First-principles data

Q: What does a photodiode's simulation (drift-diffusion from r2SCAN+rVV10 and HSE06, with an input set by hand) give for I2 Pd1 Te1 (P$\bar{1}$) (wavelength: 850, thickness: 800, diameter: 10, bias: 2.8, gap: HSE06, bands: hse06, hole mobility: 4.9) (remark: with an input set by hand)?
A: The photodiode cut-off frequency is 7.80 GHz, the quantum efficiency under 850 nm illumination is 100 %, the bandwidth-efficiency product is 7.80 GHz and the saturation current density J$_{sat}$ is 2857.4 A/cm².

Q: What does a photodiode's simulation (drift-diffusion, with HSE06's gap and carriers and r2SCAN's spectrum) give for Sb2O3 (Fd-3m) (remark: for evenly absorbed light, since the calculation absorbs none)?
A: The photodiode cut-off frequency is 0.78 GHz and the saturation current density J$_{sat}$ is 205.2 A/cm².